Crystal	Space group	Case	Functional	Remark	Result
perovskite lutetium nickelate	No. 62	sheared by +2.25% between the [010] and [100] axes	r2SCAN	-	mean distance to the closest neighbouring atom 1.977 Å; minimum first-shell distance around Ni 1.912 Å; first-shell Ni bond distance (max.) 1.999 Å
AlSnO(BO3)	Pnma	-	r2SCAN	-	per-atom electron population of the occupied Al(3p) states 0.7; mean energy of the filled aluminum 3p states measured from the valence band edge -5.85 eV; per-atom electron population of the occupied Sn(5s) states 1.6; mean energy of the filled tin 5s states measured from the valence band edge -4.27 eV; per-atom electron population of the occupied Sn(5p) states 1.2; mean energy of the filled tin 5p states measured from the valence band edge -3.37 eV
CuMoO4-III	P-1	-4.5% biaxial strain in the (010) plane	PBEsol	not the ground state; doubtful	lowest ω$_{opt}$(Γ) (< 0 if imaginary) 117.5 1/cm
Hf2ZrS4Se2	C2	-	rVV10	-	harmonic mean of the directional hole effective masses 0.564 m₀; G$_{VRH}$ 23.71 GPa; Young's modulus (Voigt–Reuss–Hill average) 58.60 GPa; ν$_{VRH}$ 0.236
YZr$_{2}$Ga	No. 63	-	r2SCAN	-	average Bader volume of Y 18.4 Å³; average Bader volume of Zr 21.5 Å³; average Bader volume of Ga 33.2 Å³
trizinc diantimonide	No. 164	-	HSE06	-	theoretical VBM–CBM gap 0.00 eV
Sc$_{3}$Mg$_{3}$In$_{2}$	No. 47	-	r2SCAN	-	plasma frequency ω$_{p}$ 3.64 eV; √⟨v_F²⟩ 4.22 ×10⁵ m/s; bulk resistivity × electron mean free path 17.3 ×10⁻¹⁶ Ω m²; smallest intraband plasma frequency 3.32 eV; largest principal value of ω$_{p}$ 3.91 eV; ρ$_{0λ}$ along the best axis 14.4 ×10⁻¹⁶ Ω m²
Sc$_{5}$S$_{6}$	No. 12	-	r2SCAN	-	theoretical VBM–CBM gap 0.00 eV
SrCaZn$_{2}$Bi$_{4}$	No. 107	-	r2SCAN+rVV10	-	mean imaginary part of the interband dielectric function from 800 to 2500 nm 9.9
Pb$_{2}$MgZn$_{7}$Sn$_{2}$O$_{8}$	No. 1	nonmagnetic calculation	r2SCAN+rVV10	-	average volume per atom 15.4 A^3/atom
Sc$_{10}$Bi$_{3}$Te$_{3}$	No. 189	-	r2SCAN	-	shear modulus G 35.1 GPa; elastic modulus 90.6 GPa; Poisson ratio 0.29; density 6.43 g/cm3; bulk modulus B 72.3 GPa; universal anisotropy index A^U 0.34
K$_{2}$MgH$_{3}$F	No. 71	at p = 1.5 GPa	r2SCAN+D4	-	lowest ω$_{opt}$(Γ) (< 0 if imaginary) 120.0 1/cm; relative permittivity ε$_{r}$ (electronic contribution, averaged over directions) 2.653; directionally averaged long-wavelength refractive index 1.629
Hf2Ni2Rh4C	I4/mmm	-	r2SCAN	-	interband contribution to ε$_{2}$ at 3 eV 20; interband contribution to ε$_{2}$ at 5 eV 13
AgCrZrS$_{4}$	No. 8	-	r2SCAN	-	single-crystal elastic constant C11 54.7 GPa; single-crystal elastic constant C12 26.6 GPa; single-crystal elastic constant C13 50.2 GPa; single-crystal elastic constant C22 137 GPa; single-crystal elastic constant C23 39.8 GPa; single-crystal elastic constant C33 102 GPa
I41/a SrZnF4(001) on Fd-3m Ge(100)	-	-	r2SCAN+rVV10	-	interface separation energy 0.502 J/m²; minimum interfacial distance 2.05 Å; interface dipole (ID) -1.06 eV
C$_{10}$H$_{17}$BN$_{4}$O$_{5}$	No. 4	-	r2SCAN+rVV10 shifted to the HSE06 gap	-	n$_{∞}$ 1.67; optical permittivity ε$_{opt}$ 2.78; refractive index n (λ = 589 nm) 1.69; static electronic birefringence 0.184; optical anisotropy Δn (589 nm) 0.214; V$_{d}$ 32
Na$_{5}$GdMo$_{4}$O$_{16}$	No. 88	300 K	r2SCAN	-	cubic anharmonic force as a percentage of the harmonic force at classical thermal displacements 15; percentage share of four-phonon interactions in the scattering of heat-conducting phonons 9; percentage of κ$_{lat}$ carried by phonon coherences 32
In$_{4}$Ga$_{2}$P$_{5}$As	No. 156	+1.5% uniaxial deformation along [1$\bar{1}$00]	PBEsol	doubtful: the gap is so narrow that the bands may be crossed or inverted	theoretical VBM–CBM gap 0.03 eV
MoCr$_{4}$	No. 87	-	PBEsol	-	electronic density of states near the Fermi level (within about 0.2 eV) 0.729 states/eV per atom
12R-Ba4CeMn3O12	-	-	r2SCAN+U	-	heat of formation -2.80 eV per atom
(110)-oriented CdSiAsP surface	No. 24	As-terminated, with CdSi beneath, from the bulk band edges	HSE06	-	surface IP 5.55 eV
Re(0001) contact to ML α-In$_{2}$Se$_{3}$ (tetrahedral In down)	-	-	r2SCAN+rVV10	the sheet didn't stay whole	unrelaxed W$_{sep}$ 2.74 J/m²; interface distance d 2.23 Å; work function Φ of the contact 5.23 eV; vacuum level with the sheet relative to that without it 0.0642 eV
Fe$_{3}$Co	No. 12	-	r2SCAN + spin-orbit coupling	-	Co orbital moment for magnetization along the b axis 0.067 Bohr magnetons
Zr$_{3}$Ni$_{6}$Ge$_{5}$	No. 59	-	r2SCAN	-	heat of formation -0.64 eV per atom
Y$_{2}$MgPdO$_{6}$	No. 14	-	r2SCAN shifted to the HSE06 gap	-	n$_{∞}$ 2.22; optical permittivity ε$_{opt}$ 4.95; refractive index n (λ = 589 nm) 2.32; static electronic birefringence 0.042; optical anisotropy Δn (589 nm) 0.046; V$_{d}$ 17
Mn2PS6	P-31m	at 300 K	r2SCAN+rVV10	-	median mean free path Λ of thermal energy carriers 70 nm; median v$_{g}$ of heat-carrying phonons 3.7 km/s; median relaxation time τ of the heat carriers 16 ps
RbScF$_{4}$	No. 63	-	r2SCAN	-	ΔE$_{hull}$ 19 meV atom⁻¹; cohesive energy per atom 5.26 eV per atom; density 3.23 g/cm3
Fe14ZnGe	Cmmm	-	r2SCAN	-	heat of formation -0.01 eV per atom
zircon-type ZrSiO$_{4}$(100) covered by orthorhombic Ca$_{2}$SnO$_{4}$(010)	-	-	r2SCAN+rVV10	-	interface separation energy 2.49 J/m²; minimum interfacial distance 2.10 Å; interface dipole (ID) -2.53 eV
Cu$_{2}$ZrTeS$_{2}$	No. 12	-	r2SCAN	-	average volume per atom 21.1 A^3/atom
cubic NbC(100) covered by 1T'-MoTe$_{2}$(001)	-	-	r2SCAN+rVV10	-	interface separation energy 0.88 J/m²; minimum interfacial distance 2.90 Å; work function difference (MoTe$_{2}$ minus NbC) 1.05 eV
C13H12AgN3O3	P-1	-	r2SCAN+rVV10	-	silver electric field gradient (V$_{zz}$) -10.9 ×10²¹ V/m²; silver electric field gradient (EFG) asymmetry parameter 0.95